We ran r²SCAN+rVV10 on P21/c ZnAs2(010) on F-43m GaN(110) and found that its W_sep is 0.51 J m⁻², its minimum atom–atom distance between film and substrate is 2.02 Å and its interface dipole (ID) is 0.22 eV.
When AsIn3NSb (Cm, #8) (Cm order with 67% unlike pairs) is calculated with HSEsol, the computed electronic band gap is 0.00 eV.
When a (01-12) slab of B2CoO6Sn (R-3, #148) (terminated by half a plane of B2O2, with 2 O beneath, from the bulk band edges) is calculated with r²SCAN+U, the surface electron affinity is 4.17 eV.
We ran HSE06 hybrid DFT on B2 ScPt (Pm-3m) and found that its lattice parameter along the a axis is 3.280 Å. When it is measured, a = 3.27 Å (CsCl type).
When Au6PdZn2 (C2/m, #12) is calculated with r2SCAN meta-GGA, the maximum ρλ over the transport axes is 13.9 ×10⁻¹⁶ Ω m².
When the monolayer MoTe2/HfTe2 interface is calculated with r²SCAN+rVV10, the work of separation without relaxation is 0.264 J m⁻², the interface distance d is 3.76 Å, the contact work function is 4.88 eV and the change in vacuum level upon adsorption of the 2D material is -0.0978 eV.
We ran r2SCAN meta-GGA on AlAmO3 (I4/mcm) and found that its distance between the nearest aluminum and oxygen atoms is 1.89 Å and its distance between the nearest americium and oxygen atoms is 2.45 Å.
We ran r2SCAN meta-GGA on CuFe2Se4 (C2/m, #12) (remark: doubtful) and found that its incompressibility is 41 GPa.
We ran r²SCAN+U on F10K4Ni3 (I4/mmm, #139) and found that its E above hull is 0.0 meV per atom and its crystallographic density Dx is 3.70 g/cm³.
When N on Se's site in Mg2ZnSe2S (Cmc21) (in the growth that favours it most) is calculated with r²SCAN with HSE06 band edges (remark: further charges may be stable), the E_f(q = +1, EF = E_VBM) is 3.18 eV, the E_f(q = 0, EF = E_VBM) is 2.69 eV and the E_f(q = -1, EF = E_VBM) is 3.57 eV.
We ran r2SCAN meta-GGA on CFe6Zn2 (P4/mmm, #123) and found that its ε2^inter(3 eV) is 14 and its ε2^inter(5 eV) is 7.2.
When Ti vacancy in Ruddlesden-Popper Sr2TiO4 (I4/mmm) is calculated with r²SCAN with HSE06 band edges, the N_unpaired (q = +3) is 1, the N_unpaired (q = +2) is 0.00, the N_unpaired (q = +1) is 1, the N_unpaired (q = 0) is 0.00, the N_unpaired (q = -3) is 1 and the N_unpaired (q = -4) is 0.00.
When GdO9Sb3 (P2_1/m, #11) is calculated with r2SCAN meta-GGA, the E above hull is 0.0 meV per atom, the cohesive energy of the solid is 4.83 eV atom⁻¹, the crystallographic density Dx is 6.87 g/cm³ and the SOC-corrected formation energy is -1.960 eV atom⁻¹.
We ran r²SCAN+rVV10 shifted to the HSE06 gap on CuF16Sb2Xe2 (P2_1/c, #14) and found that its refractive index n at 5° from [100] (λ = 589 nm) is 1.42, its refractive index along the b axis at 589 nm is 1.51 and its n (λ = 589 nm, E nearly ⊥ ab) is 1.59.
When Ni4Pt2Ge (P1) is calculated with r2SCAN meta-GGA, the Bader partial charge averaged over Ni sites is 0.16 e, the Bader partial charge averaged over Pt sites is -0.51 e and the Bader partial charge averaged over Ge sites is 0.37 e.
When holes in AlSe (P6_3/mmc, #194) is calculated with r²SCAN + spin-orbit coupling, the maximum power factor per unit relaxation time (PF/τ) at 300 K is 9.2 ×10¹⁰ W/(m K² s).
We ran r²SCAN+rVV10 on In7Te10 (R32, #155) and found that its ω_max is 198 cm⁻¹, its DOS-weighted average phonon frequency ωav is 104 cm⁻¹, its TD derived from the average phonon frequency is 200 K, its largest gap in the phonon spectrum is 19 cm⁻¹, its zero-point energy is 19.4 meV per atom and its gravimetric heat capacity at constant volume (298 K) is 0.198 J g⁻¹ K⁻¹.
We ran MACE-MPA-0 (machine-learned potential) on RhNi2Sn (P4/mmm) (remark: without LO-TO splitting) and found that its highest phonon wavenumber at q = 0 (without LO–TO splitting) is 220 cm⁻¹.
We ran r²SCAN + spin-orbit coupling on holes in Au3NbSe2Te2 (Cmm2, #35) (remark: The undoped crystal's own electrons and holes change the coefficient by 10 μV/K or more up to 10¹⁸ per cm³ at 900 K, and the second set's often at heavier doping and lower temperature too. Those values hang on the gap, and on giving electrons and holes the same relaxation time. r2SCAN usually makes a gap too narrow. HSE06 gives these bands a gap of 1.46 eV) and found that its maximum power factor per unit relaxation time (PF/τ) at 300 K is 7.9 ×10¹⁰ W/(m K² s), its maximum power factor per unit relaxation time (PF/τ) at 600 K is 26 ×10¹⁰ W/(m K² s) and its maximum power factor per unit relaxation time (PF/τ) at 900 K is 45 ×10¹⁰ W/(m K² s).
We ran r2SCAN meta-GGA on MoSi (P4/nmm, #129) and found that its L* is 78, its redness (a*) is 0.00, its b* value is 4 and its C* is 4.
When wurtzite AlN (P6_3mc, #186) is calculated with r2SCAN meta-GGA, the αa (300 K) is 3.4 ×10⁻⁶ K⁻¹, the αb (300 K) is 3.4 ×10⁻⁶ K⁻¹ and the coefficient of thermal expansion (CTE) in the c direction at 300 K is 2.6 ×10⁻⁶ K⁻¹. When it is measured, the linear thermal expansion coefficient is 5.3 10⁻⁶/K (wurtzite, in the basal plane, 293 to 1073 K, X-ray diffraction) and the linear thermal expansion coefficient is 4.2 10⁻⁶/K (along c, 293 to 1073 K).
When C3Cr4Ge3Nb2 (C2/c, #15) is calculated with r2SCAN meta-GGA, the formation enthalpy is -0.21 eV atom⁻¹.
When SmCuSn (P63/mmc) is calculated with r2SCAN meta-GGA, the incompressibility is 78 GPa.
We ran r²SCAN+rVV10 on Bi4Pd3RhSr2 (P-4m2, #115) and found that its optical dielectric constant (real part, 633 nm) is -4.9 and its optical dielectric constant (imaginary part, 633 nm) is 8.4.